First-principles data

When Cu$_2$PtTi (Cmcm) is calculated with HSE06, the calculated band gap E$_g$ is 0.0 eV.

When BaSr5S2Se4 (Cm) is calculated with HSE06, the calculated band gap E$_g$ is 3.1 eV.